## orthorhombic InO₄W (#62), compare: mixture
RPBE against the same mixture relaxed again results
RPBE energy relative to the mixture of competing phases: -83 meV atom⁻¹

## orthorhombic Al₄AuCuSr₂ (#38)
r²SCAN results
reflection dip wavelength λ_dip: 670 nm
minimum reflectance of the dip: 48 %

## tetragonal BaPtSnZn₂ (#107)
r²SCAN results
real part of the dielectric constant at a wavelength of 633 nm: -6.7
imaginary part of the dielectric function at 633 nm: 24

## monoclinic BiSc₄SnTe₂ (#10)
r²SCAN+rVV10 results
n(Sc 3d) per atom summed over filled states: 1.8
EF-referenced center of mass of the occupied Sc 3d partial DOS: -2.55 eV
n(Sn 5s) per atom summed over filled states: 1.5
EF-referenced center of mass of the occupied Sn 5s partial DOS: -7.72 eV
n(Sn 5p) per atom summed over filled states: 3.4
EF-referenced center of mass of the occupied Sn 5p partial DOS: -2.09 eV

## trigonal La₄O₄SeTe (#164), (011̄2) face
r²SCAN results
surface energy γ: 0.5 J/m^2

## Ta3Nb2W3 (Immm)
HSE results
enthalpy of formation: -0.1 eV/atom

## CoPt3Ni2 (C2/m), (100) surface, 6.5 Å film
HSE results
work function Φ: 4.7 eV

## orthorhombic Cu₂HgS₂Se₂Sn (#42)
r²SCAN+SOC results
remark: The undoped crystal's own electrons and holes change the coefficient by 10 μV/K or more up to 10¹⁹ per cm³ at 300 K, up to 10²⁰ at 600 K and up to 10²⁰ at 900 K, and the second set's often at heavier doping and lower temperature too. Those values, of which some even have their sign reversed, hang on the gap, and on giving electrons and holes the same relaxation time. r2SCAN usually makes a gap too narrow. HSE06 gives these bands a gap of 0.54 eV
S_undoped(300 K): -97 μV K⁻¹
S_undoped(600 K): -63 μV K⁻¹
S_undoped(900 K): -64 μV K⁻¹

## tetragonal GaGeLaPd₂ (#129), (100) face, 8.6 Å slab
r²SCAN+rVV10 results
surface energy γ: 1.4 J/m^2

## KBaBiPoO6 (P21/m)
r²SCAN results
abs. cross section per particle volume (small sphere in water, 400–700 nm): 13 μm²/μm³
abs. cross section per particle volume (small sphere in water, 700–1350 nm): 19 μm²/μm³

## monoclinic Cu₂GeHgSSe₃ (#8)
r²SCAN results
bulk-to-shear modulus ratio: 2.60
longitudinal wave speed cL: 4.01 km s⁻¹
transverse wave speed cT: 2.02 km s⁻¹
average speed of sound: 2.27 km s⁻¹
Debye temperature: 240 K
theoretical minimum κL: 0.56 W/(m·K)

## tetragonal Ca₂Ge₄Ir₃Mn (#115)
r²SCAN results
average Bader volume per Ca atom: 13.2 Å³
average Bader volume per Mn atom: 13.4 Å³
average Bader volume per Ir atom: 24.6 Å³
average Bader volume per Ge atom: 16.9 Å³